Calculated properties

Task: estimate the PBEsol+DMFT result for Sb<sub>2</sub>CrO<sub>2</sub>Te<sub>3</sub> [I4/mmm] (with the lattice vectors of Sb<sub>2</sub>CrO<sub>2</sub>Se<sub>3</sub>).
Answer: calculated band gap 0.00 eV

Q: What does r2SCAN+DMFT at 600 K with a fixed double counting, paramagnetic give for MnFe<sub>7</sub>B<sub>4</sub> [Amm2] (double counting: fixed, bands: r2scan, kelvin: 600)?
A: The paramagnet's gap by DMFT is 0.0 eV and the largest instantaneous local moment along one axis by DMFT is 2.26 μB.

Task: estimate the DFT-HSE06 result for the vacancy-Ti pair (Va<sub>Si</sub>–Ti<sub>Hf</sub>) in HfSiO<sub>4</sub> [I4<sub>1</sub>/amd] (remark: Ti_Hf–v_Si(0) can rearrange into a lower defect; the host may rearrange around Ti_Hf–v_Si(0); Ti_Hf–v_Si can rearrange into a lower defect; v_Si(0) can rearrange into a lower defect; v_Si can rearrange into a lower defect).
Answer: binding energy (positive if they attract) (between neutral defects) 0.51 eV

Task: estimate the DFT-PBEsol result for Cs<sub>2</sub>MgPbAsP [Pmm2].
Answer: density of states within about 0.4 eV of the Fermi level 0.223 states/eV per atom and energy of mixing from Cs2MgPbP2 and Cs2MgPbAs2 in the P-4m2 structure 0.231 meV/atom

Task: estimate the DFT-r2SCAN result for LaCuSi [I4<sub>1</sub>md].
Answer: quadrupole coupling size (Cu) 50.2 MHz, highest NQR line (Cu) 25.1 MHz, field gradient Vzz (Si) -0.60 ×10²¹ V/m² and field gradient's asymmetry (Si) 0.67

Task: estimate the DFT-HSE06 result for the (100) surface of FrCdP [P4/nmm] (11.2 Å film).
Answer: surface ionization energy 3.24 eV

Task: estimate the MACE-MPA-0 (machine-learned potential) result for Al<sub>8</sub>SiCN<sub>4</sub>S<sub>2</sub> [Amm2] ([100] axis strained uniaxially by -3%).
Answer: volume 13.8 Å³/atom

Q: What does DFT-r2SCAN give for DyCo₃Ga₂ [P6/mmm]?
A: The electrons per atom (filled shells, Ga 4p) is 2.5 and the band centre from the Fermi level (filled shells, Ga 4p) is -3.67 eV.

Q: What does r2SCAN+rVV10 give for Cs2Li2TiS4 [P42/mcm]?
A: The mean Bader charge (Cs) is 0.81 e, the mean Bader charge (Li) is 0.88 e, the mean Bader charge (Ti) is 1.76 e and the mean Bader charge (S) is -1.29 e.

Q: What does DFT-r2SCAN give for NbGaSi [Cmcm]?
A: The bulk modulus is 159 GPa.

Task: estimate the r2SCAN+rVV10 result for Tl2CuCdBr6 [I4/m].
Answer: electron mass (in the ab plane) 2.6 m_e and electron mass (along c) 7.4 m_e

Task: estimate the DFT-HSE06 result for Sr<sub>2</sub>Bi<sub>2</sub>Te<sub>5</sub> [P-3m1].
Answer: calculated band gap 1.08 eV

Task: estimate the r2SCAN+U result for La<sub>4</sub>Ti<sub>2</sub>O<sub>9</sub> [P2/c].
Answer: calculated band gap 0.24 eV

Q: What does r2SCAN+U+rVV10 give for MnOAt<sub>2</sub> [C2/m]?
A: The quadrupole coupling size (O) is 4.43 MHz and the highest NQR line (O) is 1.30 MHz.

Q: What does DFT-r2SCAN give for Fe<sub>2</sub>Ni<sub>3</sub>Si<sub>3</sub> [Cmcm]?
A: The density is 6.89 g/cm³, the cohesive energy is 5.05 eV/atom and the states at Fermi level is 0.335 per eV per atom.

Q: What does DFT-r2SCAN give for Ba<sub>3</sub>Ag<sub>2</sub>Zn [Pnma]?
A: The energy of formation is -0.21 eV/atom.